Calculated properties

| compound | space group | system | method | remark | result |
|---|---|---|---|---|---|
| Ba3In2O6 | #139 | - | r2SCAN meta-GGA | - | electron effective mass in the ab plane 0.31 mₑ; c-axis electron effective mass 0.84 mₑ |
| silicon (100) [Fd-3m] on Na2HgO2 (001) [I4/mmm] | - | - | r²SCAN+rVV10 | - | separation work 1.27 J m-2; minimum distance across the interface d_min 1.60 Å; dipole-induced potential shift at the interface 2.05 eV |
| Co2(AsO4)(OH) | Pnnm | - | r²SCAN+U | - | net magnetic moment μ 0.00 Bohr magnetons per atom |
| Bi6SiTe10 | #166 | - | r²SCAN+rVV10 | - | energy separation between the two highest valence bands 0.03 eV |
| As3Te2S | #164 | - | rVV10 | - | mean atomic volume 26.3 Å³ per atom |
| beryllium polonide | #216 | - | HSE06+D3 | - | mean atomic volume 23.6 Å³ per atom |
| Pd6Au5Sb | #71 | - | HSE06 hybrid DFT | - | calculated energy gap including spin-orbit interaction 0.00 eV |
| PbSn(AsO4)2 | #12 | - | r²SCAN shifted to the HSE06 gap | - | refractive index along the b axis at 589 nm 1.85; refractive index at 589 nm in a direction 19° from the a axis 1.86; n at 589 nm along the indicatrix axis 16° from the crystallographic c axis 1.94 |
| CsBeAs | #187 | - | WC | - | lowest zone-center optical phonon frequency (negative if imaginary) 70.42 cm^-1 |
| MgCdHgS3 | Imm2 | (010) surface, 8.2 Å film | r²SCAN+rVV10+SOC | - | surface EA 4.24 eV |
| PdIn6Ga2O8 | Fm-3m | - | r²SCAN shifted to the HSE06 gap | - | optical absorption coefficient for vertical transitions at a wavelength of 589 nm 3.3 per μm; limiting efficiency of a 0.5-micrometre-thick solar cell based on the direct absorption spectrum 22.7 % |
| magnesium sesquicarbide | #12 | substitutional phosphorus on the carbon site (P_{C}), 4i, frac. coords. 0.2 0 0.24, growth conditions minimizing the defect's E_form | r²SCAN with HSE06 band edges | further charges may be stable | E_f(q = +1, E_F = E_VBM) 1.71 eV; E_f(q = 0, E_F = E_VBM) 3.09 eV; E_f(q = -1, E_F = E_VBM) 4.29 eV |
| Y2Rh2Au | P4/mbm | - | r2SCAN meta-GGA | - | width of the hyperbolic frequency range 0.00 eV; mean ε2 over 800–2500 nm (interband only, no Drude term) 26 |
| Ba7SrTi8O24 | #107 | oxygen-site vacancy (V_{O}), Wyckoff position 8d at (0.25, 0, 0.87), chemical potential limit that minimizes the defect formation energy | r²SCAN with HSE06 band edges | further charges may be stable; By its imaginary polar vibration the perfect crystal would distort at 0 K, and these numbers are for the undistorted form | E_f(q = +2, E_F = E_VBM) -6.12 eV |
| Ca2LaNi8Pt | #166 | - | r2SCAN meta-GGA | - | mean atomic volume 14.9 Å³ per atom |
| BaSrInNbO6 | F-43m | - | r²SCAN shifted to the HSE06 gap | - | n_∞ 2.04; high-frequency dielectric constant 4.15; index of refraction n for 589 nm light 2.08; Abbe number 33; direct absorption edge (α = 1 μm⁻¹) 5.30 eV; calculated optical absorption onset relative to E_g 0.12 eV |